Simulation summary

compound & symmetry & system & method & remark & result \\
\hline
Cd$_4$Te$_3$Se & Pmm2, no. 25 & n-type carriers & HSE06+SOC & - & Seebeck coefficient at 900 K (doping 1e+18 per cm³) -352 μV/K; Seebeck coefficient at 900 K (doping 1e+19 per cm³) -172 μV/K \\
NpFe$_2$Si$_2$ & I4/mmm, no. 139 & - & DFT-r2SCAN & - & states at the Fermi level per eV per atom of its element (Np 6d) 0.26; states at the Fermi level per eV per atom of its element (Np 5f) 0.49; states at the Fermi level per eV per atom of its element (Fe 3d) 0.56; states at the Fermi level per eV per atom of its element (Si 3p) 0.095 \\
inverse spinel Mg2SnO4 & Imma & - & r2SCAN with HSE06 band edges & - & p type limit above valence band 1.79 eV; n type limit below conduction band -0.02 eV \\
Y$_2$Sc$_4$Ga$_3$C$_3$ & C2/c, no. 15 & - & DFT-r2SCAN & - & volume 17.9 Å³/atom \\
NiAuBi$_3$ & C2/m, no. 12 & - & DFT-r2SCAN & - & field gradient Vzz (Ni) -0.62 ×10²¹ V/m²; field gradient's asymmetry (Ni) 0.11; quadrupole coupling size (Ni) 2.44 MHz; highest NQR line (Ni) 1.22 MHz \\
C12H22BN & P21 & - & r2SCAN+rVV10 & - & energy above hull 146 meV/atom; cohesive energy 4.43 eV/atom; density 1.21 g/cm³ \\
CdPdF$_6$ & R$\bar{3}$, no. 148 & fluorine vacancy (V$_{F}$), in the growth that favours it most & r2SCAN with HSE06 band edges & - & formation energy with Fermi level in mid gap 1.26 eV \\
NbRuP & Pnma, no. 62 & single tin impurity atom & DFT-r2SCAN & it replaces P; with a chemical potential of -2.17 eV for the replaced atom & heat of solution from its element 1.18 eV \\
NiGa$_3$O$_3$ & P6$_3$/m, no. 176 & - & DFT-r2SCAN & - & largest atomic moment 0.40 μB; magnetisation 0.00 T; lead of parallel spins over the best other order -11 meV per magnetic atom \\
rhodium(111)/rutile-type osmium dioxide (101) & - & - & r2SCAN+rVV10 & - & work of separation 2.72 J/m²; work of adhesion (at most twice the metal's surface energy) 2.72 J/m²; contact angle 89 degrees; spacing 1.70 Å \\
Cs$_2$Na$_2$B$_{10}$O$_{17}$ & C2/c, no. 15 & - & DFT-r2SCAN & - & electrons per atom (filled shells, Cs 5p) 5.9; band centre from the valence band top (filled shells, Cs 5p) -6.59 eV; electrons per atom (filled shells, B 2p) 1.1; band centre from the valence band top (filled shells, B 2p) -5.23 eV; electrons per atom (filled shells, O 2p) 4.9; band centre from the valence band top (filled shells, O 2p) -3.15 eV \\
Y$_3$RuZn$_2$ & P4/mmm, no. 123 & - & DFT-r2SCAN & - & phonon-limited resistivity at 300 K 32.6 μΩ cm \\